Crystal; Space group; Theory; Result; lab value
NaCrVCl6; No. 163; HSE06; theoretical min. direct gap 1.97 eV; -
ZnFe2(PO4)2; No. 15; HSE06; theoretical min. direct gap 3.26 eV; -
Ba2Sr2Sb3; No. 12; HSE06; "theoretical min. direct gap 1.25 eV; theoretical electronic band gap Eg with SOC included 1.11 eV; theoretical spin-orbit-corrected direct band-gap energy 1.16 eV"; -
RbK2MgBr5; No. 71; r2SCAN+rVV10; theoretical min. direct gap 4.45 eV; -
zinc metagermanate; No. 38; HSE06; "theoretical min. direct gap 3.35 eV; theoretical electronic band gap Eg with SOC included 3.35 eV"; -
Ac2CdZrO6; No. 14; HSE06; "theoretical min. direct gap 5.65 eV; theoretical electronic band gap Eg with SOC included 5.09 eV; theoretical spin-orbit-corrected direct band-gap energy 5.60 eV"; -
cobalt phosphoselenide; No. 14; HSE06; "theoretical min. direct gap 1.53 eV; theoretical electronic band gap Eg with SOC included 0.94 eV"; -
SnB12H12; No. 15; r2SCAN; "theoretical min. direct gap 3.72 eV; theoretical electronic band gap Eg with SOC included 3.64 eV"; -
Na2Sb4O7; No. 15; r2SCANh; "theoretical min. direct gap 4.24 eV; crystallographic density Dx 4.53 g/cm^3; ΔE vs. competing phases -6 meV atom⁻¹"; density 4.58 g/cm³
Ag2MgNiF6; No. 225; r2SCAN+U; theoretical min. direct gap 2.57 eV; -
CuNbSe2; No. 58; HSE06; "theoretical min. direct gap 0.89 eV; theoretical electronic band gap Eg with SOC included 0.22 eV"; -
La2Pd2O5; P42/m; HSE06; "theoretical min. direct gap 3.01 eV; crystallographic density Dx 7.54 g/cm^3; ΔE vs. competing phases -56 meV atom⁻¹"; density 7.555 g/cm³ (powder, X-ray)
Li2UV2S6; No. 12; HSE06; theoretical min. direct gap 1.13 eV; -
Fr2LuInI6; No. 225; HSE06; "theoretical min. direct gap 3.02 eV; theoretical electronic band gap Eg with SOC included 2.93 eV; theoretical spin-orbit-corrected direct band-gap energy 2.93 eV"; -
Y3GeO7; C2221; HSE06; theoretical min. direct gap 1.64 eV; -
CdFeI4; No. 82; HSE06; "theoretical min. direct gap 3.21 eV; theoretical electronic band gap Eg with SOC included 2.91 eV"; -